monoclinic In2Sc2GaN5 [C2/m, no. 12] by HSE06 => calculated direct gap Eg,dir 2.677 eV
rhombohedral Bi4Ni5Mg4 [R3m, no. 160] by r²SCAN => average interband contribution to Im(ε) in the 800–2500 nm range 23
PbHg2CdF8 [I-4m2] by r2SCAN shifted to the HSE06 gap => long-wavelength refractive index 1.78, optical dielectric constant 3.18, real part of the complex refractive index at 589 nm 1.83, long-wavelength birefringence 0.004, refractive-index anisotropy at 589 nm 0.005, Abbe's number 23
tetragonal NiTa7 [I4/mmm, no. 139], pressure: 3 GPa by PET-MAD-S 1.6 (machine-learned potential) => mean atomic volume 16.8 Å3/atom
monoclinic AlSO5H [C2/c, no. 15] by r²SCAN => 2p orbital population per O atom (occupied states) 5.0, oxygen 2p band centre (filled states only, valence band top at zero) -3.30 eV
trigonal PdSrAsO6 [P312, no. 149] by r²SCAN => wavelength at the reflectance minimum 740 nm, reflectivity at the dip wavelength 9 %
cubic GaCuPtTi [F-43m, no. 216] by r²SCAN => free-carrier plasma frequency 1.86 eV, vF,rms 2.46 ×10⁵ m/s, ρλ 36.1 ×10⁻¹⁶ Ω m²
Cu in contact with GaN(10-10) by r²SCAN => specific interfacial energy 1.94 J/m^2